{"compound": "Sr3Ca5", "space_group": "Cmmm", "system": "La(Ca) (site 2 of 3), 1 in 20", "method": "r2SCAN", "substitution energy [eV]": 0.50}
{"compound": "Cr4C3O", "space_group": "Cmmm", "method": "SevenNet-0 (machine-learned potential)", "remark": "doubtful: it relaxed to a cell whose proportions differ from the given one's by over 8%", "volume [Å³/atom]": 9.1}
{"compound": "Hf2ZrMoSe8", "space_group": "C2/m", "method": "rVV10", "remark": "not the ground state; doubtful: two programs disagree under rVV10", "density of states within about 0.4 eV of the Fermi level [states/eV per atom]": 0.355, "largest spin moment on one atom [μB]": 1.522}
{"compound": "BaMgH4", "space_group": "Cmcm", "method": "r2SCAN", "electron density of states mass [m_e]": 1.3, "effective density of conduction states at 300 K [per cm³]": 3.5e+19, "distance to the next conduction band [eV]": 0.45, "hole mass [m_e]": 0.61, "hole density of states mass [m_e]": 0.60, "effective density of valence states at 300 K [per cm³]": 1.2e+19}